Computed values

According to GGA-PBEsol, Hf2 Ni9 Sn1 (space group P4/mmm) has a volume of the unit cell (Z = 1) of 149.2 Å³.